We ran r2SCAN+rVV10 on Br6 Ra1 Th1 (space group P-1) and found that its volume of the conventional unit cell is 521.8 Å³, its number of atoms in the cell is 16 and its volume per atom is 32.61 Å³.
When S4 W1 Zr1 (space group P-6m2) is calculated with GFN1-xTB (tight binding) (remark: doubtful: it relaxed to a cell whose proportions differ from the given one's by over 8%), the volume of the conventional unit cell is 114.2 Å³ and the number of formula units Z is 1.
We ran r²SCAN on Sc2TaNbO8 (space group I-4) and found that its volume of the conventional unit cell (24 atoms) is 261.6 Å³.
We ran PBEsol on Cd1 Hg1 S1 Se1 (space group Pmm2) and found that its volume of the conventional unit cell is 107.4 Å³, its number of formula units Z is 1 and its volume per atom is 26.85 Å³.
We ran r²SCAN on Li2 O4 V1 W1 (space group P-1) and found that its volume of the conventional unit cell is 69.03 Å³, its number of formula units Z is 1 and its volume per atom is 8.628 Å³.
We ran PBEsol on MnSe (space group Fm-3m) and found that its volume of the conventional unit cell (8 atoms) is 152.2 Å³.
When Ge3 Se1 Te2 (space group P-3m1) is calculated with PET-OMat-S (machine-learned potential), the volume of the conventional unit cell (Z = 1) is 153.6 Å³.
We ran SevenNet-0 (machine-learned potential) on Cr1 Ni6 W1 (space group Pmm2) and found that its volume of the conventional unit cell is 91.98 Å³, its number of atoms in the cell is 8 and its volume per atom is 11.50 Å³.
When B2 MnPd (space group Pm-3m) is calculated with rVV10 (remark: not the ground state), the volume of the conventional unit cell (Z = 1) is 30.86 Å³.
When Nb3 Pt2 (space group I4/mmm) is calculated with PET-MAD-S 1.6 (machine-learned potential), the volume of the conventional unit cell is 171.9 Å³ and the number of formula units Z is 2.
We ran r2SCAN+rVV10 on Mg2MnBr6 (space group R-3) and found that its volume of the conventional unit cell (hexagonal axes) is 715.4 Å³ and its number of formula units Z is 3.
We ran PET-OMat-S (machine-learned potential) on Na3AuCl4 (space group I4/mmm) and found that its volume of the conventional unit cell (16 atoms) is 363.2 Å³ and its volume per atom is 22.70 Å³.